When CsI in Fm-3m is calculated with DFT-r2SCAN, the ρ_calc is 3.65 g/cc and the cohesive energy Ec is 2.74 eV per atom. Measurements on CsI (Pm-3m) find a cohesive energy of 128.3 kcal/mol (298 K). Measurements on CsI (cubic, Pm-3m) find a density of 4.51 g/cm³ (298 K).

We ran DFT-r2SCAN on tetragonal AgLi5Si2 in P-4m2 and found that its ρ_calc is 2.86 g/cc, its decomposition energy ΔEd (compound minus competing phases) is 41 meV per atom, its cohesive energy Ec is 2.74 eV per atom and its D(EF) is 0.30 per eV per atom.

When trigonal WO3 in P31m is calculated with DFT-r2SCAN, the ρ_calc is 6.36 g/cc, the decomposition energy ΔEd (compound minus competing phases) is 13 meV per atom and the cohesive energy Ec is 6.42 eV per atom. As measured, WO3 (P21/c) has a density of 7.16 g/cm³ (specific gravity) and a cohesive energy of 2439.8 kJ/mol (atomisation enthalpy at 298 K).

We ran DFT-r2SCAN on monoclinic HfK2Se3 in C2/m (NM calculation) and found that its ρ_calc is 4.81 g/cc and its cohesive energy Ec is 4.18 eV per atom.